[r2SCAN meta-GGA] Sc2Co3Al (R-3m): total moment μ_tot = 0.00 μB per formula unit
[DFT (PBEsol)] Ag4Cu4Co (I4/mmm) (remark: not the ground state): total moment μ_tot = 1.42 μB per formula unit
[TASK] CdHgMn2Te4 (P3m1) (remark: not the ground state): total moment μ_tot = 10.0 μB per formula unit
[r2SCAN meta-GGA] MnLa2O4 (I4/mmm): total moment μ_tot = 4.63 μB per formula unit
[DFT-LDA] LiKSeO3 (Cc): total moment μ_tot = 0.00 μB per formula unit
[DFT-LDA] CrTi2N3 (P-3m1) (remark: another spin order may be lower): total moment μ_tot = 1.90 μB per formula unit
[r2SCAN meta-GGA] Ir2Co3Fe11 (Pm-3m): total moment μ_tot = 37.95 μB per formula unit
[r2SCAN meta-GGA] Re9W3Zr4 (Pm-3m): total moment μ_tot = 0.00 μB per formula unit
[r2SCAN meta-GGA] Co3Ru (P-6m2) (remark: other calculations of this phase find no net moment): total moment μ_tot = 6.01 μB per formula unit
[r2SCAN meta-GGA] BaYNi4P4 (P4/mmm): total moment μ_tot = 0.00 μB per formula unit
[r²SCAN+rVV10] VLiO3 (R3c): total moment μ_tot = 0.00 μB per formula unit
[r2SCAN meta-GGA] Nb2BiO6 (C2/m): total moment μ_tot = 0.00 μB per formula unit
[revPBE] tetragonal Heusler SnFeRh2: total moment μ_tot = 3.98 μB per formula unit
[r2SCAN meta-GGA] PtCa2O4 (Cmmm): total moment μ_tot = 0.00 μB per formula unit
[r2SCAN meta-GGA] Ga2IrO6 (P321): total moment μ_tot = 0.00 μB per formula unit
[r²SCAN+rVV10] NaAc2US6 (R3): total moment μ_tot = 0.00 μB per formula unit